MgCdSe2 in No. 12 was studied in LDA, where its unit cell volume equals 338.4 Å³ and its number of formula units Z equals 4.
Hf3Pd2Al3 in No. 189 was studied in HSE12s, where its unit cell volume equals 146.8 Å³ and its number of formula units Z equals 1.
Within r2SCAN+U, WMoO4 in No. 65 is found to have a unit cell volume of 141.4 Å³ and a number of atoms in the cell of 12.
Within LDA, MgCa2S3 in No. 71 is found to have a unit cell volume (Z = 2) of 240.3 Å³.
Cu2MgHfO4 in No. 164 was studied in PBE, where its unit cell volume (Z = 1) equals 105.7 Å³ and its volume per atom equals 13.21 Å³.
Ag2Al2Se3S in C2 was studied in optPBE-vdW, where its unit cell volume equals 392.2 Å³, its number of atoms in the cell equals 16 and its volume per atom equals 24.51 Å³.
Within r2SCAN, Ca2Zr3S8 in No. 166 is found to have a unit cell volume (hexagonal axes) of 952.4 Å³ and a number of formula units Z of 3.
Within MACE-MPA-0+D3(BJ) (machine-learned potential), InSb3Se3Te3 in No. 8 is found to have a unit cell volume (20 atoms) of 570.7 Å³.
KCu2VSe4 in No. 40 was studied in r2SCAN+rVV10, where its unit cell volume equals 767.0 Å³ and its number of formula units Z equals 4.
Within PBE, LiOs2CuO6 in No. 155 is found to have a unit cell volume (hexagonal axes, Z = 3) of 311.3 Å³.
tin(IV) oxide in No. 180 was studied in PBE, where its unit cell volume (9 atoms) equals 208.3 Å³.
hafnium trialuminide in No. 123 was studied in r2SCAN, where its unit cell volume (Z = 3) equals 202.8 Å³ and its volume per atom equals 16.90 Å³.
Within r2SCAN, LiAlAs in No. 164 is found to have a unit cell volume of 117.7 Å³ and a number of atoms in the cell of 6.
Within PBE, Ni5Co4S8 in F-43m is found to have a unit cell volume of 991.4 Å³ and a number of formula units Z of 4.
Within PET-OMat-S (machine-learned potential), Zr2TaRh in No. 123 is found to have a unit cell volume of 76.53 Å³, a number of formula units Z of 1 and a volume per atom of 19.13 Å³.
α-diiron trioxide in No. 167 was studied in r2SCAN+U, where its unit cell volume (hexagonal axes, Z = 6) equals 304.2 Å³ and its volume per atom equals 10.14 Å³.